compound	space group	method	result
cubic Fr$_{2}$NaGdCl$_{6}$ (francium sodium gadolinium chloride)	Fm$\bar{3}$m	r2SCAN+rVV10	nearest neighbours (Gd–Cl) 2.65 Å; nearest neighbours (Na–Cl) 2.72 Å; nearest neighbours (Fr–Cl) 3.80 Å
tetragonal LaPt$_{3}$P (lanthanum platinum phosphide)	P4mm	r²SCAN	nearest neighbours (Pt–P) 2.29 Å; nearest neighbours (La–Pt) 3.01 Å